DFT results

Compound & Symmetry & Functional & Result \\
\hline
rubidium lithium hafnium telluride Rb$_3$LiHf$_{11}$Te$_{24}$ & No. 2 & r²SCAN+rVV10 & cell volume V 2657 Å³; number of atoms in the cell 78 \\
intermetallic Al$_3$Cu & No. 221 & EAM (force field) & unit cell volume 54.86 Å³; number of formula units Z 1 \\
intermetallic CaCuBi & No. 129 & PET-OMat-S (machine-learned potential) & unit cell volume 149.5 Å³; number of atoms in the cell 6 \\
CsNO & No. 38 & r²SCAN+D4 & volume of the conventional unit cell (6 atoms) 124.1 Å³ \\
Ti2CSn MAX phase & P63/mmc & r2SCAN & volume of the unit cell 119.1 Å³; number of atoms in the cell 8 \\
sodium lanthanum bismuth iodide NaLaBiI & No. 123 & PET-OMat-S (machine-learned potential) & unit cell volume (4 atoms) 145.6 Å³ \\
fluorite-type NiSi$_2$ & - & PBE & cell volume V (12 atoms) 161.7 Å³ \\
intermetallic NiCu$_3$ & No. 166 & PBEsol & unit cell volume (hexagonal axes, 12 atoms) 132.5 Å³ \\